orthorhombic AsBiGaLa (space group C2221, orthorhombic), at a pressure of 0.5 GPa
functional: r²SCAN
longest center-to-vertex distance in the La coordination polyhedron: 3.499 Å
volumetric change: -0.765 %